Calculations on MgZnS2 (space group I-42d) with r²SCAN (remark: signs depend on the cell's orientation) yield an optical-phonon contribution to the Pockels tensor element r41 of -0.01 pm/V and an optical-phonon contribution to the Pockels tensor element r63 of 0.06 pm/V. With r²SCAN, we obtain for a (110) slab of skutterudite iridium triarsenide (2 As termination above Ir2As2 and, on the other side, As termination above 2 As) an avg. surface energy γs of 1.42 J/m², a bulk CBM minus lowest unoccupied surface-state energy of 0.85 eV and an isotropic part of the mean tensile surface stress of -0.2 N/m. Calculations on ordered Hf0.5Zr0.5Fe2 (space group F-43m) with r²SCAN yield a net spin moment of 1.21 μ_B/atom. With r²SCAN, we obtain for YCrMnSi2 (space group I-4m2) an Y-4d N(EF) per eV per Y atom of 0.24, a Cr-3d N(EF) per eV per Cr atom of 0.65, a Mn-3d N(EF) per eV per Mn atom of 0.31 and a Si-3p N(EF) per eV per Si atom of 0.15. With r²SCAN+rVV10, we obtain for a (110) slab of Cs3SbTe4 (space group I-43m) (remark: may be polar) a surface energy of 0.34 J/m². With r²SCAN+rVV10, we obtain for a (11-1) slab of ordered Cd0.5Zn0.5Te0.25Se0.75 (space group C2) (ZnSe termination above CdSe, from the bulk band edges) a surface electron affinity (EA) of 4.48 eV. Calculations on Rh3Zn3Ga (space group Cmmm) with r²SCAN yield a reflectance at 450 nm of 49 %, a reflectance at 550 nm of 53 %, a reflectance at 633 nm of 55 % and a reflectance at 650 nm of 54 %. Calculations on KNa2AgO2 (space group Pnnm) with r²SCAN yield an average Bader volume of K of 20.3 Å^3, an average Bader volume of Na of 9.4 Å^3, an average Bader volume of Ag of 29.3 Å^3 and an average Bader volume of O of 19.6 Å^3. Calculations on orthorhombic bismuth indate (110) contacted by fcc gold (100) with r²SCAN+rVV10 with HSE06 band edges (remark: this method failed a lab check: a barrier's change between two metals on one substrate) yield a ΦBn of 2.10 eV and a ΦBp of 1.73 eV. With r²SCAN+rVV10, we obtain for Y6FeBi2 (space group P-62m) a N(EF) of 0.63 per eV per atom. Calculations on ordered Sr2Si0.5Ge0.5O4 (space group F222) (applied [100]–[001] shear of +0.75%) with rigid-ion Morse (force field) yield a lowest zone-centre optic mode frequency (negative when imaginary) of 50.54 1/cm. With r²SCAN, we obtain for rock-salt YN (space group Fm-3m) (temperature: 300, carriers: holes, doping: 19) a thermoelectric power factor (PF) anisotropy ratio, best/worst axis, with hole doping optimized for the best axis (AMSET, T = 300 K) of 1.0, a dimensionless figure of merit at room temperature, optimized over hole concentration, for an assumed phonon thermal conductivity of 0.29, a deformation potential constant for holes of 3.6 eV, a high-frequency dielectric constant ε∞ used in the AMSET calculation of 9.6, a low-frequency dielectric constant used as input to AMSET of 79.1 and an effective polar phonon energy of 68 meV. Calculations on SrMg2O3 (space group P-3m1) with DD-r²SCANH with spin-orbit coupling yield a calculated band gap of 6.30 eV. With r²SCAN, we obtain for K2Sn(OH)6 (space group R-3) a first-order pressure coefficient of the electronic gap of 74.7 meV/GPa, a calculated dE_g/d ln V of -2.84 eV, a calculated volume deformation potential of the minimum direct band gap of -2.84 eV and a bulk modulus B of 38.1 GPa. Calculations on YScV2O8 (space group I-4m2) with r²SCAN shifted to the HSE06 gap yield a direct absorption edge (α = 1 μm⁻¹) of 4.70 eV, a calculated absorption edge offset above Eg of 0.40 eV, a direct absorption edge (α = 10 μm⁻¹) of 5.12 eV, a direct contribution to the absorption coefficient at 589 nm of 0.00 per μm and a maximum theoretical PV efficiency for a 0.5-micrometer-thick absorber (direct absorption only) of 0.0 %. Calculations on NaSb (space group P2_1/c) with r²SCAN+rVV10 yield an elastic stiffness C44 of 10.7 GPa, an elastic stiffness C55 of 12.0 GPa, an elastic stiffness C66 of 9.6 GPa, an elastic stiffness C15 of 5.5 GPa, an elastic stiffness C25 of -1.2 GPa and an elastic stiffness C35 of -2.3 GPa. Calculations on Ni3Sb on amorphous Al2O3 with r²SCAN with HSE06 band edges (remark: a learned potential made the glass; doubtful) yield a ΦBp of 4.02 eV. With HSE06, we obtain for KTl2Cl4 (space group C2/m) a calculated min. direct gap of 2.55 eV, a calculated band-gap energy (incl. SOC) of 2.41 eV and a calculated SOC-corrected minimum direct gap of 2.56 eV. Calculations on ordered Ni3Sn0.5Si0.5 (space group P4/mmm) with r²SCAN yield a net spin moment of 0.04 μ_B/atom. Calculations on FeCo3Pt2 (space group P2/m) with GGA-PBEsol yield a D_calc of 14.00 g cm⁻³, an average nearest-neighbor distance of 2.510 angstrom, a lattice constant a of 4.452 angstrom, a unit-cell edge length b of 2.632 angstrom, a lattice parameter c of 6.308 angstrom and an angle between the a and c axes of the conventional cell of 92.04 deg. With r²SCAN with spin–orbit coupling, we obtain for Ca2CrTiO6 (space group P21/c) a spin-only magnetisation of 0.22 T. Calculations on Li on Ca's site in CaTiSiO5 (space group C2/c) with r²SCAN with HSE06 band edges yield an unpaired electron number in the q = +2 state of 1, an unpaired electron number in the q = +1 state of 0.00, an unpaired electron number in the q = 0 state of 1 and an unpaired electron number in the q = -1 state of 0.00. Calculations on C11H9FN2O2 (space group P-1) with r²SCAN+rVV10 yield a hole eff. mass (4° from a) of 2.6 m0, a mh* (11° from b) of 8.2 m0 and a mh at 9° to the (001) plane normal of 12 m0. With r²SCAN, we obtain for the (11-24) surface of Li2NiMo3N6 (space group P6322) a surface energy of 1.77 J/m².